First-principles data

r²SCAN predicts that the 189Os Mössbauer spectrum of VOs in Pm-3m has an Os Mössbauer isomer shift with respect to the ¹⁸⁹Ir source of -1.07 mm/s and an eQV_zz(Os) of 0.00 mm/s.
r²SCAN gives the 189Os nuclear gamma resonance (NGR) spectrum of AlCoOsTi in F-43m an Os Mössbauer isomer shift with respect to the ¹⁸⁹Ir source of -0.58 mm/s and an eQV_zz(Os) of 0.00 mm/s.
r²SCAN predicts that the 189Os Mössbauer spectrum of Na2AcOsO6 in P21/c has an Os Mössbauer isomer shift with respect to the ¹⁸⁹Ir source of -1.86 mm/s.
r²SCAN predicts that the 189Os nuclear gamma resonance (NGR) spectrum of O12OsTl2U3 in Cm has an Os Mössbauer isomer shift with respect to the ¹⁸⁹Ir source of -0.28 mm/s.